{"compound": "YTeSe", "space_group": "Cmcm, #63", "method": "r²SCAN+rVV10, from the optical spectrum", "Drude plasma energy ħω_p [eV]": 4.06}
{"compound": "NaLi2Cu2S3", "space_group": "R-3m", "method": "r²SCAN, from the optical spectrum", "Drude plasma energy ħω_p [eV]": 2.48}
{"compound": "CsKAu", "space_group": "Pnma, #62", "system": "wavelength: 633, thickness: 10", "method": "r²SCAN, from the optical spectrum", "Drude plasma energy ħω_p [eV]": 2.13}
{"compound": "YGa2", "space_group": "P6/mmm, #191", "method": "r²SCAN, from the optical spectrum", "Drude plasma energy ħω_p [eV]": 4.77}
{"compound": "NaNi2As2", "space_group": "I4/mmm, #139", "method": "r²SCAN, from the optical spectrum", "Drude plasma energy ħω_p [eV]": 5.06}
{"compound": "ordered Ta0.5Nb0.5S3", "space_group": "Pm, #6", "method": "r²SCAN, from the optical spectrum", "Drude plasma energy ħω_p [eV]": 5.04}
{"compound": "MgAuAl", "space_group": "F-43m, #216", "method": "r²SCAN, from the optical spectrum", "Drude plasma energy ħω_p [eV]": 7.78}
{"compound": "SrBiI", "space_group": "I4/mmm, #139", "method": "r²SCAN, from the optical spectrum", "Drude plasma energy ħω_p [eV]": 4.18}
{"compound": "PtGaAl", "space_group": "F-43m, #216", "system": "wavelength: 532, thickness: 10", "method": "PBE, from the optical spectrum", "Drude plasma energy ħω_p [eV]": 8.00}
{"compound": "Ta22Cd5C22", "space_group": "I4/mmm, #139", "method": "r²SCAN, from the optical spectrum", "Drude plasma energy ħω_p [eV]": 6.22}
{"compound": "LiSrPo3", "space_group": "Cmcm, #63", "method": "r²SCAN+rVV10, from the optical spectrum", "Drude plasma energy ħω_p [eV]": 5.92}
{"compound": "Li2PdBi", "space_group": "F-43m, #216", "method": "r²SCAN, from the optical spectrum", "Drude plasma energy ħω_p [eV]": 5.87}